Computed values

Compound  Space group  Functional  Remark  Result
Mg2HgZnTe4  I-42m  r²SCAN+rVV10  -  total spin moment 0.00 μB/formula unit
melilite-type Er2Be2GeO7  -  r2SCAN meta-GGA  4f moments left out  net moment 0.00 μB per formula unit
Ac2BiTe  I41/amd  r2SCAN meta-GGA  -  total spin moment per formula unit 0.00 μB
CoPtAl2  P4/mmm  DFT (PBE)  -  magnetic moment 0.77 μB per formula unit
TmNi2B2C  I4/mmm  HSEsol  4f moments left out  magnetic moment per formula unit 0.00 μB
DyPt2In  Fm-3m  DFT (PBE)  4f moments left out  total spin moment 0.00 μB/formula unit
anti-ThCr2Si2-type Gd2BiO2  -  SCAN+rVV10  other calculations of this phase find no net moment  total magnetic moment 14.02 μB per formula unit
KLi(OCN)2  C2/m  r2SCAN meta-GGA  -  magnetic moment 0.00 μB per formula unit
Mg3MnBr8  R-3m  r²SCAN+U+rVV10  -  net magnetic moment 0.00 μB/formula unit
K2Sn2O3  Cm  DFT (PBEsol)  -  total spin moment 0.00 μB/formula unit
CoFe  P-6m2  r2SCAN meta-GGA  another spin order may be lower  total magnetic moment 4.65 μB/formula unit
Ba2CoVO6  Pmm2  r2SCAN meta-GGA  another spin order may be lower  net magnetic moment 3.21 μB/formula unit
Ag2ZnFeO4  P2/m  r2SCAN meta-GGA  -  net magnetic moment 2.0 μB per formula unit
filled skutterudite Fe4TlSb12  -  r2SCAN meta-GGA  -  net magnetic moment 0.00 μB/formula unit
RbPdRhF6  Imma  r2SCAN meta-GGA  -  total spin moment 0.00 μB per formula unit
Zn32Ta15SbO72  P3  r2SCAN meta-GGA  -  magnetic moment 0.00 μB per formula unit
(NH4)3Pb3BiTe4F4  P3m1  optB86b-vdW  -  magnetic moment per formula unit 0.00 μB
LiNp2F8  C2/m  r2SCAN meta-GGA  -  net moment per formula unit 7.00 μB
Pt2GeSb  Pmmn  r2SCAN meta-GGA  -  total magnetic moment 0.00 μB per formula unit
Fe(SCN)2  C2/m  r2SCAN meta-GGA  -  net magnetic moment 0.00 μB/formula unit
NaLaRu4As4  Cmmm  r2SCAN meta-GGA  -  total spin moment 0.00 μB per formula unit
MgCdZn2S4  Pc  r²SCAN+rVV10  -  total magnetic moment 0.00 μB per formula unit
Cs2NaLiMn2Te4  C222  HSE06 hybrid DFT  not the ground state  net magnetic moment 10.0 μB/formula unit
K2Ni2Ti2O7  P-31m  r²SCAN+U  -  total magnetic moment 0.00 μB/formula unit